[r2SCAN+rVV10] B2 ScPt (110): work function = 3.74 eV
[r2SCAN+SOC] Ba2Ga3Si (P-6m2), (11-20) surface, 4.3 Å film: work function = 2.92 eV
[r2SCAN meta-GGA] SrLaGa4 (P6/mmm), (0001) surface, ending in Sr over 2 Ga: work function = 3.20 eV
[r2SCAN meta-GGA] calcium ruthenium arsenide CaRu2As2 (I4/mmm, tetragonal), (001)-oriented surface, top layer As, then 2 Ru: work function = 4.81 eV
[r2SCAN meta-GGA] terbium iron carbide Tb2Fe17C (C2/m, monoclinic), (001)-oriented surface: work function = 3.76 eV
[r2SCAN meta-GGA] Ba6PtGeP (001) (C2, monoclinic): work function = 2.51 eV
[DFT-LDA] V, thin (111)-oriented layer, t ≈ 8 Å, outermost V atoms replaced with Ti (remark: doubtful): work function = 3.29 eV
[r2SCAN meta-GGA] hafnium phosphide Hf3P (P42/n, tetragonal), (111)-oriented surface: work function = 3.74 eV
[r2SCAN meta-GGA] SrAl2 (Imma), (011) surface, ending in Sr over Al: work function = 2.73 eV
[N12] intermetallic Sc3ZnAl2 (101) (P4/mmm, tetragonal), 12.5 Å thin film: work function = 3.40 eV
[r2SCAN+rVV10] barium silver nitride Ba8AgN2 (C2/m, monoclinic), (110)-oriented surface, top layer Ba, then Ba and N: work function = 2.38 eV
[r2SCAN meta-GGA] Y3Pd3InAl2 (Amm2), (010) surface, ending in Pd over Y: work function = 3.55 eV
[r2SCAN meta-GGA] intermetallic Pt2GaSn (100) (P21/m, monoclinic), top layer 2 Pt, then Sn: work function = 4.72 eV
[r2SCAN meta-GGA] scandium zirconium nitride ScZrN2 (P4/mmm, tetragonal), (110)-oriented surface, 4.5 Å thin film: work function = 2.03 eV
[r2SCAN meta-GGA] intermetallic Zr4Co3Rh (001) (Pm, monoclinic), top layer a half-occupied layer of Co, then Rh: work function = 4.31 eV
[r2SCAN meta-GGA] ε-NiIn (10-10) (P6/mmm, hexagonal), top layer a half-occupied layer of NiIn, then In: work function = 4.20 eV